Simulation summary

Bi6O8S (space group No. 148); DFT-r2SCAN; volume of the unit cell (hexagonal axes) 841.1 Å³; number of atoms in the cell 45
SrLiSeF (space group No. 129); DFT-PBEsol; volume of the unit cell 148.9 Å³; number of atoms in the cell 8; volume per atom 18.61 Å³
In2Ga2P2AsSb (space group No. 5); DFT-r2SCAN; volume of the unit cell 409.2 Å³; number of formula units Z 2; volume per atom 25.58 Å³
SmIrIn (space group No. 186); DFT-r2SCAN; volume of the unit cell (Z = 2) 131.9 Å³
KPaVO5 (space group No. 15); DFT-r2SCAN; volume of the unit cell 527.4 Å³; number of formula units Z 4; volume per atom 16.48 Å³
Hg4Se2STe (space group No. 6); Stillinger-Weber (force field); volume of the unit cell 228.7 Å³; number of formula units Z 1
LiZnIn2 (space group No. 166); DFT-PBEsol; volume of the unit cell (hexagonal axes, Z = 3) 243.1 Å³; volume per atom 20.26 Å³
Ti4SiB7 (space group No. 164); DFT-r2SCAN; volume of the unit cell (24 atoms) 225.1 Å³